Compound; Symmetry; Functional; Remark; Result
BaPtBr4; I-4m2; r2SCAN+rVV10; -; "cell volume 430.8 Å³; number of atoms in the cell 12"
tetragonal ZnCdTe2; I-42d; r2SCAN; -; "cell volume 507.0 Å³; number of formula units Z 4"
orthorhombic NbHf3O8; Amm2; PBE; -; "cell volume (24 atoms) 266.9 Å³; volume per atom 11.12 Å³"
orthorhombic Ru2NbTa; Imma; TM; -; "cell volume 250.8 Å³; number of formula units Z 4"
monoclinic lithium metaplumbate (Li2PbO3); C2/c; r2SCAN; -; "cell volume 256.3 Å³; number of atoms in the cell 24"
orthorhombic NiTb2B10; Pbam; r2SCAN; -; "cell volume (26 atoms) 253.8 Å³; volume per atom 9.760 Å³"
Si3GeO8; P-4; PBEsol; -; cell volume (12 atoms) 183.6 Å³
GaAlSe3; Cc; r2SCAN; -; "cell volume 504.8 Å³; number of atoms in the cell 20"
Ni(IO3)2; P3; r2SCAN; -; cell volume (Z = 1) 127.4 Å³
LiRuS3; R-3; SevenNet-l3i5 (machine-learned potential); -; "cell volume (hexagonal axes, Z = 6) 509.0 Å³; volume per atom 16.97 Å³"
tetragonal Al6PtCo3Ru2; P4/mmm; HISS; doubtful; "cell volume 156.7 Å³; number of atoms in the cell 12"
Ba2SrHf3O9; Cmmm; PBEsol; -; "cell volume 422.5 Å³; number of atoms in the cell 30"
tetragonal BeCs2O2; I4/mmm; LDA; -; cell volume (Z = 2) 223.7 Å³
BiMoS3; P21/c; r2SCAN+rVV10; -; "cell volume 812.0 Å³; number of atoms in the cell 40; volume per atom 20.30 Å³"
cubic GaZrPd2; Fm-3m; r2SCAN; -; cell volume (Z = 4) 263.5 Å³
In2AlBAs4; Amm2; B1WC; -; "cell volume 358.2 Å³; number of atoms in the cell 16; volume per atom 22.39 Å³"
orthorhombic W2NbC; Cmcm; vdW-DF3-opt1; -; "cell volume 213.2 Å³; number of formula units Z 4"
trigonal Cu4Sr7S4; P-3m1; PBE; -; "cell volume 415.8 Å³; number of atoms in the cell 15"
Ti2Mn4Al3; P-3m1; r2SCAN; -; cell volume (Z = 1) 127.8 Å³
tetragonal Rh2CrCd; P4/mmm; r2SCAN; doubtful: a missing or small moment may come from starting with too little spin, or none; cell volume (Z = 1) 57.59 Å³
CuMoF6; R-3; PBEsol; -; cell volume (hexagonal axes, 24 atoms) 317.3 Å³
hexagonal GeSiBr; P6_3/mmc; rev-vdW-DF2; -; "cell volume 312.6 Å³; number of formula units Z 4; volume per atom 26.05 Å³"
cubic MgNa6Cl8; Fm-3m; HSE06; -; "cell volume 1421 Å³; number of formula units Z 4"
cubic Lu5Se6S2; P4_332; r2SCAN+rVV10; -; cell volume (Z = 4) 1376 Å³